Simulation summary

cubic (NH₄)₂ReCl₆ (space group Fm-3m)
functional: r2SCAN+rVV10
Cl 3p PDOS per atom integrated over occupied states: 5.5
occupied Cl 3p band center relative to the valence band maximum: -2.90 eV

KScCu2P2 (space group P-3m1)
functional: DFT-r2SCAN
P 3p PDOS per atom integrated over occupied states: 4.4
centroid of the occupied P 3p PDOS (EF = 0): -3.63 eV

BaSr3Pd2O4F4 (space group P4mm)
functional: DFT-r2SCAN
F 2p PDOS per atom integrated over occupied states: 5.8
centroid of the occupied F 2p PDOS (EF = 0): -4.47 eV

tetragonal CrRh₂O₆ (space group P4₂/mnm)
functional: DFT-r2SCAN
Cr 3d PDOS per atom integrated over occupied states: 4.0
centroid of the occupied Cr 3d PDOS (EF = 0): -3.21 eV
Rh 4d PDOS per atom integrated over occupied states: 6.9
centroid of the occupied Rh 4d PDOS (EF = 0): -3.42 eV
O 2p PDOS per atom integrated over occupied states: 4.8
centroid of the occupied O 2p PDOS (EF = 0): -4.25 eV

hexagonal CuAu₅ (space group P-62m)
functional: DFT-r2SCAN
Cu 3d PDOS per atom integrated over occupied states: 9.8
centroid of the occupied Cu 3d PDOS (EF = 0): -2.26 eV
Au 5d PDOS per atom integrated over occupied states: 9.8
centroid of the occupied Au 5d PDOS (EF = 0): -4.39 eV

orthorhombic NiPdTe (space group Pnma)
functional: DFT-r2SCAN
Ni 3d PDOS per atom integrated over occupied states: 8.9
centroid of the occupied Ni 3d PDOS (EF = 0): -2.01 eV
Pd 4d PDOS per atom integrated over occupied states: 9.3
centroid of the occupied Pd 4d PDOS (EF = 0): -2.98 eV
Te 5s PDOS per atom integrated over occupied states: 1.7
centroid of the occupied Te 5s PDOS (EF = 0): -12.91 eV

trigonal BaYPd₂Ga₂ (space group P-3m1)
functional: DFT-r2SCAN
Ga 4s PDOS per atom integrated over occupied states: 1.4
centroid of the occupied Ga 4s PDOS (EF = 0): -6.27 eV
Ga 4p PDOS per atom integrated over occupied states: 2.4
centroid of the occupied Ga 4p PDOS (EF = 0): -2.14 eV

triclinic C₂₀H₂₅NO₄ (space group P1)
functional: r2SCAN+rVV10
N 2p PDOS per atom integrated over occupied states: 3.5
occupied N 2p band center relative to the valence band maximum: -4.41 eV